Calculated properties

We ran r2SCAN+D3(BJ) on face-centered cubic zinc and found that its volume of the unit cell (4 atoms) is 55.67 Å³.

We ran MACE-MPA-0 (machine-learned potential) on Hf4 O4 Ti1 Zr3 in Cm, no. 8 and found that its unit-cell volume (24 atoms) is 368.8 Å³ and its volume per atom is 15.37 Å³.

When spinel cobalt orthosilicate is calculated with r2SCAN+U, the cell volume V is 541.5 Å³ and the number of formula units Z is 8.

When Mg5 S4 Se1 in R3m, no. 160 is calculated with PBEsol, the unit-cell volume (hexagonal axes) is 697.4 Å³, the number of formula units Z is 3 and the volume per atom is 23.25 Å³.

We ran HSE06 on zinc aluminum selenide in P-42m, no. 111 and found that its unit cell volume (Z = 1) is 168.0 Å³.

We ran HSE06 on LuZn3GaO6 in R3m and found that its volume of the conventional unit cell (hexagonal axes) is 397.7 Å³, its number of atoms in the cell is 33 and its volume per atom is 12.05 Å³.

We ran PBEsol on C1 Mo2 N3 Ta2 in Pm, no. 6 and found that its volume of the conventional unit cell is 82.80 Å³ and its number of formula units Z is 1.

We ran PBEsol on Co1 Ru1 in R-3m, no. 166 (remark: not the ground state) and found that its unit cell volume (hexagonal axes) is 71.44 Å³, its number of formula units Z is 3 and its volume per atom is 11.91 Å³.